Calculated properties

compound; symmetry; theory; result
Bi2MgTiO6 (bismuth magnesium titanate); P4mm; DFT-r2SCAN; "⟨q_Bader⟩(Bi) 1.95 e; ⟨q_Bader⟩(Mg) 1.75 e; ⟨q_Bader⟩(Ti) 2.27 e; ⟨q_Bader⟩(O) -1.32 e"
Cl4ITl5; C2/m; r²SCAN+rVV10; "⟨q_Bader⟩(Tl) 0.70 e; ⟨q_Bader⟩(I) -0.57 e; ⟨q_Bader⟩(Cl) -0.73 e"
Ni4Sc7Y3; C2/m; DFT-r2SCAN; "⟨q_Bader⟩(Y) 1.36 e; ⟨q_Bader⟩(Sc) 0.86 e; ⟨q_Bader⟩(Ni) -2.53 e"
CuRh5Zn6; Immm; DFT-r2SCAN; "⟨q_Bader⟩(Rh) -0.52 e; ⟨q_Bader⟩(Cu) 0.04 e; ⟨q_Bader⟩(Zn) 0.43 e"
AgFeZn; P4/nmm; DFT-r2SCAN; "⟨q_Bader⟩(Fe) 0.07 e; ⟨q_Bader⟩(Ag) -0.15 e; ⟨q_Bader⟩(Zn) 0.08 e"
Au4Ba2MgSn3; P-4m2; DFT-r2SCAN; "⟨q_Bader⟩(Ba) 1.30 e; ⟨q_Bader⟩(Mg) 1.48 e; ⟨q_Bader⟩(Au) -1.20 e; ⟨q_Bader⟩(Sn) 0.23 e"
AuBrCsRb; R3m; r²SCAN+rVV10; "⟨q_Bader⟩(Cs) 0.80 e; ⟨q_Bader⟩(Rb) 0.82 e; ⟨q_Bader⟩(Au) -0.79 e; ⟨q_Bader⟩(Br) -0.83 e"
Rb2CuCr4O14·2H2O; P-1; r²SCAN+U; "⟨q_Bader⟩(Rb) 0.92 e; ⟨q_Bader⟩(Cu) 1.38 e; ⟨q_Bader⟩(Cr) 2.19 e; ⟨q_Bader⟩(O) -0.91 e; ⟨q_Bader⟩(H) 0.64 e"
Sc3Ir2Ga3; P-62m; DFT-r2SCAN; "⟨q_Bader⟩(Sc) 1.58 e; ⟨q_Bader⟩(Ir) -1.81 e; ⟨q_Bader⟩(Ga) -0.37 e"
Al3Au4Cu; I4/mmm; DFT-r2SCAN; "⟨q_Bader⟩(Cu) 0.30 e; ⟨q_Bader⟩(Au) -1.49 e; ⟨q_Bader⟩(Al) 1.88 e"
Ti2Nb6Sn; C2/m; DFT-r2SCAN; "⟨q_Bader⟩(Ti) 0.93 e; ⟨q_Bader⟩(Nb) -0.14 e; ⟨q_Bader⟩(Sn) -1.05 e"
NiO4V; Imma; r²SCAN+U; "⟨q_Bader⟩(Ni) 1.55 e; ⟨q_Bader⟩(V) 2.33 e; ⟨q_Bader⟩(O) -0.97 e"
C5H5NO3S; P2_1/c; r²SCAN+rVV10; "⟨q_Bader⟩(C) 0.19 e; ⟨q_Bader⟩(H) 0.23 e; ⟨q_Bader⟩(O) -1.40 e; ⟨q_Bader⟩(N) -1.37 e; ⟨q_Bader⟩(S) 3.46 e"
BaBr4H2; Fdd2; r²SCAN+rVV10; "⟨q_Bader⟩(Ba) 1.59 e; ⟨q_Bader⟩(H) 0.27 e; ⟨q_Bader⟩(Br) -0.53 e"
Ir3Mo; Pmmn; DFT-r2SCAN; "⟨q_Bader⟩(Mo) 1.19 e; ⟨q_Bader⟩(Ir) -0.40 e"
Nb2NiS5; C2/m; DFT-r2SCAN; "⟨q_Bader⟩(Ni) 0.53 e; ⟨q_Bader⟩(Nb) 1.76 e; ⟨q_Bader⟩(S) -0.81 e"